NbNiRhIn (space group #216) | DFT (r2SCAN) | volume per atom 15.5 Å³/atom